With r2SCAN, we obtain for MoNiP2 in #62 a mean net atomic charge of Mo from Bader analysis of 0.94 e, a mean net atomic charge of Ni from Bader analysis of 0.16 e and a mean net atomic charge of P from Bader analysis of -0.55 e.
Calculations on Li3Cr2PaSe6 in C2/m with r2SCAN yield a mean net atomic charge of Li from Bader analysis of 0.90 e, a mean net atomic charge of Cr from Bader analysis of 1.17 e, a mean net atomic charge of Pa from Bader analysis of 2.12 e and a mean net atomic charge of Se from Bader analysis of -1.19 e.
Calculations on CuGe2La2 in #12 with r2SCAN yield a mean net atomic charge of La from Bader analysis of 1.36 e, a mean net atomic charge of Cu from Bader analysis of -0.46 e and a mean net atomic charge of Ge from Bader analysis of -1.12 e.
Calculations on AlMg14Zn in #123 with r2SCAN yield a mean net atomic charge of Mg from Bader analysis of 0.52 e, a mean net atomic charge of Zn from Bader analysis of -3.20 e and a mean net atomic charge of Al from Bader analysis of -4.12 e.
With r2SCAN, we obtain for SrIn7Sn4 in P-1 a mean net atomic charge of Sr from Bader analysis of 1.37 e, a mean net atomic charge of In from Bader analysis of 0.00 e and a mean net atomic charge of Sn from Bader analysis of -0.34 e.
With r2SCAN, we obtain for Au3Ca2Sn in #25 a mean net atomic charge of Ca from Bader analysis of 1.44 e, a mean net atomic charge of Au from Bader analysis of -0.91 e and a mean net atomic charge of Sn from Bader analysis of -0.15 e.
With r2SCAN, we obtain for NaO4STl in #159 a mean net atomic charge of Na from Bader analysis of 0.90 e, a mean net atomic charge of Tl from Bader analysis of 0.84 e, a mean net atomic charge of S from Bader analysis of 4.06 e and a mean net atomic charge of O from Bader analysis of -1.45 e.
With r2SCAN, we obtain for Al2Ce2Co15 in #166 a mean net atomic charge of Ce from Bader analysis of 1.39 e, a mean net atomic charge of Co from Bader analysis of -0.39 e and a mean net atomic charge of Al from Bader analysis of 1.56 e.
Calculations on Ba2PaScAs4 in P2/m with r2SCAN+rVV10 yield a mean net atomic charge of Ba from Bader analysis of 1.30 e, a mean net atomic charge of Pa from Bader analysis of 1.91 e, a mean net atomic charge of Sc from Bader analysis of 1.71 e and a mean net atomic charge of As from Bader analysis of -1.55 e.
Calculations on C12H22N6O10 in P-1 with r2SCAN+rVV10 yield a mean net atomic charge of C from Bader analysis of 0.66 e, a mean net atomic charge of H from Bader analysis of 0.33 e, a mean net atomic charge of O from Bader analysis of -0.75 e and a mean net atomic charge of N from Bader analysis of -1.27 e.
Calculations on Br6GeNa2Sn in #146 with r2SCAN+rVV10 yield a mean net atomic charge of Na from Bader analysis of 0.87 e, a mean net atomic charge of Sn from Bader analysis of 1.18 e, a mean net atomic charge of Ge from Bader analysis of 1.01 e and a mean net atomic charge of Br from Bader analysis of -0.66 e.
Calculations on BCaHO3 in #4 with r2SCAN yield a mean net atomic charge of Ca from Bader analysis of 1.64 e, a mean net atomic charge of H from Bader analysis of 0.62 e, a mean net atomic charge of B from Bader analysis of 2.41 e and a mean net atomic charge of O from Bader analysis of -1.56 e.
Calculations on Mg2GaSi in Amm2 with r2SCAN yield a mean net atomic charge of Mg from Bader analysis of 1.58 e, a mean net atomic charge of Ga from Bader analysis of -1.36 e and a mean net atomic charge of Si from Bader analysis of -1.79 e.
Calculations on H4K2LiRb in #63 with r2SCAN yield a mean net atomic charge of Rb from Bader analysis of 0.79 e, a mean net atomic charge of K from Bader analysis of 0.78 e, a mean net atomic charge of Li from Bader analysis of 0.87 e and a mean net atomic charge of H from Bader analysis of -0.80 e.
Calculations on Pt6ScTa in #123 with r2SCAN yield a mean net atomic charge of Sc from Bader analysis of 1.73 e, a mean net atomic charge of Ta from Bader analysis of 1.88 e and a mean net atomic charge of Pt from Bader analysis of -0.60 e.
With r2SCAN, we obtain for Co2In3Ti3 in #189 a mean net atomic charge of Ti from Bader analysis of 1.25 e, a mean net atomic charge of Co from Bader analysis of -1.19 e and a mean net atomic charge of In from Bader analysis of -0.45 e.
Calculations on AlFe4Ta in #216 with r2SCAN yield a mean net atomic charge of Ta from Bader analysis of 0.85 e, a mean net atomic charge of Fe from Bader analysis of -0.50 e and a mean net atomic charge of Al from Bader analysis of 1.14 e.
Calculations on BiRh2Sb in #187 with r2SCAN yield a mean net atomic charge of Rh from Bader analysis of -0.47 e, a mean net atomic charge of Bi from Bader analysis of 0.49 e and a mean net atomic charge of Sb from Bader analysis of 0.46 e.
Calculations on Br4Cs3K in #65 with r2SCAN+rVV10 yield a mean net atomic charge of Cs from Bader analysis of 0.83 e, a mean net atomic charge of K from Bader analysis of 0.86 e and a mean net atomic charge of Br from Bader analysis of -0.84 e.
With r2SCAN, we obtain for In3Sn in #71 a mean net atomic charge of In from Bader analysis of 0.05 e and a mean net atomic charge of Sn from Bader analysis of -0.15 e.
Calculations on LaPtSb in #186 with r2SCAN+rVV10 yield a mean net atomic charge of La from Bader analysis of 1.65 e, a mean net atomic charge of Pt from Bader analysis of -1.27 e and a mean net atomic charge of Sb from Bader analysis of -0.38 e.
Calculations on NaRb2Se4U in #10 with r2SCAN+rVV10 yield a mean net atomic charge of Rb from Bader analysis of 0.79 e, a mean net atomic charge of Na from Bader analysis of 0.86 e, a mean net atomic charge of U from Bader analysis of 2.02 e and a mean net atomic charge of Se from Bader analysis of -1.11 e.
With r2SCAN+rVV10, we obtain for CsHgZnCl5 in C2/c a mean net atomic charge of Cs from Bader analysis of 0.88 e, a mean net atomic charge of Hg from Bader analysis of 0.97 e, a mean net atomic charge of Zn from Bader analysis of 1.18 e and a mean net atomic charge of Cl from Bader analysis of -0.61 e.
With r2SCAN+rVV10, we obtain for NaLi2TlI4 in I-42m a mean net atomic charge of Na from Bader analysis of 0.86 e, a mean net atomic charge of Li from Bader analysis of 0.90 e, a mean net atomic charge of Tl from Bader analysis of 0.58 e and a mean net atomic charge of I from Bader analysis of -0.81 e.
Calculations on Cu2Hf2Pd3 in #12 with r2SCAN yield a mean net atomic charge of Hf from Bader analysis of 1.67 e, a mean net atomic charge of Pd from Bader analysis of -0.78 e and a mean net atomic charge of Cu from Bader analysis of -0.51 e.
Calculations on CeCuSi in #194 with r2SCAN yield a mean net atomic charge of Ce from Bader analysis of 1.53 e, a mean net atomic charge of Cu from Bader analysis of -0.53 e and a mean net atomic charge of Si from Bader analysis of -1.00 e.
Calculations on La3Si in #63 with r2SCAN yield a mean net atomic charge of La from Bader analysis of 0.64 e and a mean net atomic charge of Si from Bader analysis of -1.93 e.
With r2SCAN, we obtain for BaPtSiSn2 in #107 a mean net atomic charge of Ba from Bader analysis of 1.26 e, a mean net atomic charge of Pt from Bader analysis of -1.45 e, a mean net atomic charge of Sn from Bader analysis of 0.19 e and a mean net atomic charge of Si from Bader analysis of -0.19 e.
With r2SCAN+rVV10, we obtain for Y4GeBi2 in I-42d a mean net atomic charge of Y from Bader analysis of 1.49 e, a mean net atomic charge of Ge from Bader analysis of -2.25 e and a mean net atomic charge of Bi from Bader analysis of -1.86 e.
Calculations on Be12Co in #139 with r2SCAN yield a mean net atomic charge of Co from Bader analysis of -0.56 e and a mean net atomic charge of Be from Bader analysis of 1.21 e.
Calculations on C7H10N2O6 in P21 with r2SCAN+rVV10 yield a mean net atomic charge of C from Bader analysis of 0.92 e, a mean net atomic charge of H from Bader analysis of 0.37 e, a mean net atomic charge of O from Bader analysis of -1.24 e and a mean net atomic charge of N from Bader analysis of -1.35 e.
With r2SCAN, we obtain for MgGa2 in P63/mmc a mean net atomic charge of Mg from Bader analysis of 1.58 e and a mean net atomic charge of Ga from Bader analysis of -0.79 e.